When LuScIn (P6₃/mmc) is calculated with DFT (r2SCAN), the 5d-projected electron count per Lu site in the occupied bands is 2.1, the band center ε_5d − EF of occupied Lu states is -1.72 eV, the 4f-projected electron count per Lu site in the occupied bands is 14, the band center ε_4f − EF of occupied Lu states is -5.16 eV, the 3d-projected electron count per Sc site in the occupied bands is 1.8 and the band center ε_3d − EF of occupied Sc states is -1.38 eV. When AgCoSe4 (P2/m) is calculated with DFT (r2SCAN), the stiffness matrix element C44 is 41.7 GPa, the stiffness matrix element C55 is 25.9 GPa, the stiffness matrix element C66 is 36.4 GPa, the stiffness matrix element C15 is 5.9 GPa, the stiffness matrix element C25 is -19.1 GPa and the stiffness matrix element C35 is -9.0 GPa. When a Mg antisite on the Cu site in MgCuP (Pnma) is calculated with r2SCAN with HSE06 band edges (remark: further charges may be stable), the (0/+) thermodynamic transition level above the valence band edge is 0.48 eV and the (0/+) thermodynamic transition level below the conduction band edge is 0.01 eV. When CoTeO₄ (P2₁/c) is calculated with r2SCAN+U, the energy separation to the next valence band of the same spin is 0.00 eV. We ran DFT (PBEsol) on BaMgZn₂Ga₂ (P3̄m1) and found that its density of states within about 0.2 eV of the Fermi energy is 0.432 states/eV per atom, its VRH shear modulus G is 33.31 GPa, its Young's modulus (Voigt–Reuss–Hill average) is 82.42 GPa, its C11 is 111.7 GPa, its C12 is 32.94 GPa and its C13 is 25.92 GPa. When RbEuBr₃ (I4/mcm) is calculated with r2SCAN+rVV10, the effective valence band density of states (300 K) is 1.5e+21 cm^-3 and the energy separation to the next valence band of the same spin is 0.00 eV. When Cd substituting for Ga (4-fold site) in Ga2Al4N3P3 (Cm) (1 in 4) is calculated with hybrid DFT (HSE06) (remark: doubtful: it includes the strain energy of another functional's geometry), the substitution energy is 1.95 eV. We ran DFT (r2SCAN) on Ag₆InSb (P4/mmm) and found that its Drude plasma frequency is 6.23 eV, its Fermi-surface rms average of vF is 10.2 ×10⁵ m/s, its product of resistivity and mean free path is 13.7 ×10⁻¹⁶ Ω m², its ħω_p,min is 5.29 eV, its ωp,max is 6.65 eV and its electrical resistivity times electron mean free path (ρ·λ) for transport along the best axis is 12.1 ×10⁻¹⁶ Ω m². When Ca₂RhN₂ (C2/m) is calculated with DFT (r2SCAN), the mean atomic volume is 15.8 A^3/atom. We ran DFT (r2SCAN) on O-form P₂O₅ and found that its avg. Bader vol. (P) is 3.0 Å³ and its avg. Bader vol. (O) is 16.3 Å³. When Cu3Ga (P63/mmc) is calculated with DFT (r2SCAN), the spectral width of the hyperbolic regime is 0.00 eV and the average interband ε₂ between 800 and 2500 nm is 25. We ran AM05 on NaK₂Rb₂F₅ (C2/m) (remark: doubtful: it includes the strain energy of another functional's geometry) and found that its formation energy from the elements is -2.60 eV atom⁻¹.